Computed values

Compound; Space group; Functional; Remark; Result
MnWTa2; Pmma; HSE06; -; "volume of the unit cell 124.4 Å³; number of formula units Z 2"
ZnSr2Si; Amm2; r2SCAN; -; "volume of the unit cell 237.8 Å³; number of atoms in the cell 8"
HfRuSrBaO6; F-43m; PBE; -; "volume of the unit cell 543.8 Å³; number of atoms in the cell 40; volume per atom 13.59 Å³"
LiAuSe; P4/mmm; PET-OMAD-S (machine-learned potential); -; volume of the unit cell (Z = 1) 65.30 Å³
U3PaS4; R-3m; r2SCAN; -; "volume of the unit cell (hexagonal axes, 24 atoms) 513.8 Å³; volume per atom 21.41 Å³"
calcium metastannate; Imma; LDA; -; volume of the unit cell (20 atoms) 247.7 Å³
CsBiNb2O7; Pmc21; r2SCAN; -; "volume of the unit cell (22 atoms) 343.4 Å³; volume per atom 15.61 Å³"
CrPt6Sn; P4/mmm; MS1; -; volume of the unit cell (8 atoms) 120.9 Å³
WMoC2; P-6; HSE06; -; "volume of the unit cell 130.5 Å³; number of formula units Z 3"
Pu2InGe; P4/mmm; HSE06; "not the ground state; doubtful: it relaxed to a cell whose proportions differ from the given one's by over 8%"; volume of the unit cell (Z = 1) 99.89 Å³
Au3Ag; Pm-3m; PBE; -; "volume of the unit cell 72.20 Å³; number of formula units Z 1; volume per atom 18.05 Å³"
Cu2AgHf3; P4/mmm; r2SCAN; -; volume of the unit cell (Z = 1) 105.6 Å³
CeRh3; Pm-3m; r2SCAN; -; volume of the unit cell (4 atoms) 65.64 Å³
ω-titanium; -; spline MEAM (force field); -; "volume of the unit cell 51.72 Å³; number of atoms in the cell 3"
In2Al2PAs3; Pm; r2SCAN; -; "volume of the unit cell 198.5 Å³; number of atoms in the cell 8"
InCu2Rh; I-4m2; PBEsol; -; "volume of the unit cell 112.0 Å³; number of formula units Z 2; volume per atom 14.01 Å³"
Au3Y; Pmmn; PBE; -; volume of the unit cell (8 atoms) 161.8 Å³
Mo2NbMg; P2/m; PET-MAD-S 1.6 (machine-learned potential); -; "volume of the unit cell (Z = 1) 67.00 Å³; volume per atom 16.75 Å³"
BaSrCaFeO6; F-43m; HSE06; -; volume of the unit cell (40 atoms) 537.4 Å³
Pt4Zr3P4; I-42m; PET-OMat-S (machine-learned potential); -; "volume of the unit cell 428.6 Å³; number of atoms in the cell 22"
LaSb2As3; P-6m2; LDA; -; volume of the unit cell (6 atoms) 151.8 Å³
BeIr3Si2; P-3m1; r2SCAN; -; "volume of the unit cell 74.28 Å³; number of formula units Z 1"
SnHfO4; P-42_1m; r2SCAN; -; "volume of the unit cell 148.3 Å³; number of formula units Z 2"
WTa3; Immm; PET-OMAD-S (machine-learned potential); -; volume of the unit cell (8 atoms) 136.3 Å³